Computed values

compound & space group & theory & DOS(E$_F$) [per eV per atom] \\
\hline
Ni$_4$CdP$_3$ & Imm2 & DFT-r2SCAN & 0.41 \\
V6PdPt & Pm-3 & DFT-r2SCAN & 0.98 \\
LaMg$_6$Zn$_4$ & P-6m2 & DFT-r2SCAN & 0.26 \\
V$_3$FePt$_{12}$ & P4/mmm & DFT-r2SCAN & 0.93 \\
YPd$_5$Ag$_2$ & I4/mmm & DFT-r2SCAN & 0.33 \\
Ba$_3$Bi$_2$FeO$_9$ & P-3m1 & r2SCAN+U & 0.077 \\
BaSr$_2$Al$_2$Sb$_4$ & C2/m & r2SCAN+rVV10 & 0.051 \\
Zr2Mn3Fe & C2 & DFT-r2SCAN & 0.98 \\
TaNb$_2$W$_3$Mo$_6$ & Immm & DFT-r2SCAN & 0.48 \\
Sc$_5$TiCu$_4$ & P4/mmm & DFT-r2SCAN & 0.73 \\
VNiRh$_2$ & P4/mmm & DFT-r2SCAN & 0.48 \\
CoPdSb & P4/nmm & DFT-r2SCAN & 0.23 \\